When LaAuSi3 (P2/m, No. 10) is calculated with DFT-r2SCAN, the absorptive part of the interband relative permittivity at 3 eV is 18 and the absorptive part of the interband relative permittivity at 5 eV is 9.0.
When YScMg14 (P4/mmm) is calculated with DFT-r2SCAN, the absorptive part of the interband relative permittivity at 3 eV is 8.8 and the absorptive part of the interband relative permittivity at 5 eV is 1.4.
We ran DFT-r2SCAN on CaNi2SiP (I4mm, No. 107) and found that its absorptive part of the interband relative permittivity at 0.5 eV is 53, its absorptive part of the interband relative permittivity at 0.75 eV is 38, its absorptive part of the interband relative permittivity at 1 eV is 20, its absorptive part of the interband relative permittivity at 1.25 eV is 16, its absorptive part of the interband relative permittivity at 1.5 eV is 13 and its absorptive part of the interband relative permittivity at 2 eV is 7.7.
We ran DFT-r2SCAN on Sc2HfCo2 (C2/c, No. 15) and found that its absorptive part of the interband relative permittivity at 3 eV is 16 and its absorptive part of the interband relative permittivity at 5 eV is 7.9.
We ran DFT-r2SCAN on LaNiAgGe2 (I-4m2, No. 119) and found that its absorptive part of the interband relative permittivity at 3 eV is 10 and its absorptive part of the interband relative permittivity at 5 eV is 9.3.
We ran DFT-r2SCAN on Sr2Cu3Zn (Fmmm, No. 69) and found that its absorptive part of the interband relative permittivity at 0.5 eV is 48, its absorptive part of the interband relative permittivity at 0.75 eV is 23, its absorptive part of the interband relative permittivity at 1 eV is 12, its absorptive part of the interband relative permittivity at 1.25 eV is 12, its absorptive part of the interband relative permittivity at 1.5 eV is 20 and its absorptive part of the interband relative permittivity at 2 eV is 9.8.
We ran DFT-r2SCAN on W2Ru5Ir (I4/mmm, No. 139) and found that its absorptive part of the interband relative permittivity at 0.5 eV is 77, its absorptive part of the interband relative permittivity at 0.75 eV is 50, its absorptive part of the interband relative permittivity at 1 eV is 60, its absorptive part of the interband relative permittivity at 1.25 eV is 52, its absorptive part of the interband relative permittivity at 1.5 eV is 56 and its absorptive part of the interband relative permittivity at 2 eV is 40.
When Tb3Cu4Sn4 (Immm, No. 71) is calculated with DFT-r2SCAN, the absorptive part of the interband relative permittivity at 3 eV is 17 and the absorptive part of the interband relative permittivity at 5 eV is 8.9.
When Y3Co4B4C3 (I4/mmm, No. 139) is calculated with DFT-r2SCAN, the absorptive part of the interband relative permittivity at 3 eV is 10 and the absorptive part of the interband relative permittivity at 5 eV is 6.1.
When La2MgIr2 (Immm, No. 71) is calculated with DFT-r2SCAN, the absorptive part of the interband relative permittivity at 0.5 eV is 42, the absorptive part of the interband relative permittivity at 0.75 eV is 32, the absorptive part of the interband relative permittivity at 1 eV is 22, the absorptive part of the interband relative permittivity at 1.25 eV is 18, the absorptive part of the interband relative permittivity at 1.5 eV is 17 and the absorptive part of the interband relative permittivity at 2 eV is 16.
When La4Ir2Se (R-3m) is calculated with r²SCAN+rVV10, the absorptive part of the interband relative permittivity at 0.5 eV is 79, the absorptive part of the interband relative permittivity at 0.75 eV is 34, the absorptive part of the interband relative permittivity at 1 eV is 24, the absorptive part of the interband relative permittivity at 1.25 eV is 24, the absorptive part of the interband relative permittivity at 1.5 eV is 25 and the absorptive part of the interband relative permittivity at 2 eV is 5.8.
We ran DFT-r2SCAN on Li8AuIn2 (R-3m, No. 166) and found that its absorptive part of the interband relative permittivity at 0.5 eV is 83, its absorptive part of the interband relative permittivity at 0.75 eV is 44, its absorptive part of the interband relative permittivity at 1 eV is 34, its absorptive part of the interband relative permittivity at 1.25 eV is 26, its absorptive part of the interband relative permittivity at 1.5 eV is 19 and its absorptive part of the interband relative permittivity at 2 eV is 5.9.